First-principles data

When La2CO5 [Cmcm] (temperature: 300) is calculated with Boltzmann equation in PET-MAD, on a structure that the potential relaxed and DFT didn't, the proportion of lattice thermal conductivity due to interband phonon tunnelling at room temperature (Boltzmann transport, machine-learned interatomic potential) is 8 %, the fractional four-phonon scattering rate Γ_4/Γ_tot of heat-carrying phonons at room temperature from the Boltzmann transport equation (BTE) using an ML interatomic potential is 15 % and the κ-weighted median phonon MFP (MLIP, BTE, 300 K) is 20.6 nm.

When Be2ThSe4 [Cccm] (temperature: 300, grain: 50) is calculated with Boltzmann equation in PET-MAD, on a structure that the potential relaxed and DFT didn't, the proportion of lattice thermal conductivity due to interband phonon tunnelling at room temperature (Boltzmann transport, machine-learned interatomic potential) is 3 %, the fractional four-phonon scattering rate Γ_4/Γ_tot of heat-carrying phonons at room temperature from the Boltzmann transport equation (BTE) using an ML interatomic potential is 3 %, the κ-weighted median phonon MFP (MLIP, BTE, 300 K) is 40.4 nm and the orientationally averaged lattice thermal conductivity κ_lat with grain-boundary scattering (d = 50 nm, T = 300 K, ML potential, BTE) is 2.41 W m⁻¹ K⁻¹.